DFT results

MnFeP2 in Pmc2_1 by r2SCAN+rVV10 -> total spin moment 0.00 μB per formula unit
TiFeRuGa in I-4m2 by r²SCAN -> total spin moment 0.00 μB per formula unit
CaPtO3 in Cmcm by HSE06 -> total spin moment 0.00 μB per formula unit
LiYSn in P63mc by r²SCAN -> total spin moment 0.00 μB per formula unit